First-principles data

DFT (PBEsol) gives W₂TeMoO₁₂ (Pmmm, orthorhombic) a volume of the conventional unit cell (16 atoms) of 218.8 Å³.
r2SCAN+rVV10 predicts that RuTeCl (P1̄, triclinic) has a volume of the conventional unit cell (Z = 2) of 132.3 Å³.
DFT (r2SCAN) predicts that Sr₃Ag₇Zn₂ (R3̄m, rhombohedral) has a volume of the conventional unit cell (hexagonal axes) of 796.0 Å³ and a number of formula units Z of 3.
r2SCAN+rVV10 gives Li₂Ga₅Se₈ (P4̄, tetragonal) a volume of the conventional unit cell (Z = 1) of 366.3 Å³.
DFT (PBEsol) gives CdSe (I4/m) a volume of the conventional unit cell of 536.8 Å³ and a number of atoms in the cell of 16.
DFT (r2SCAN) predicts that Fe₂Pd₈Ir (C2/m, monoclinic) has a volume of the conventional unit cell of 319.6 Å³, a number of atoms in the cell of 22 and a volume per atom of 14.53 Å³.
DFT (r2SCAN) predicts that AgZn2InS4 (I-42m) has a volume of the conventional unit cell of 350.4 Å³ and a number of atoms in the cell of 16.
r2SCAN+rVV10 gives Hg₂GeTe₂Se₂ (C2, monoclinic) a volume of the conventional unit cell of 414.1 Å³ and a number of atoms in the cell of 14.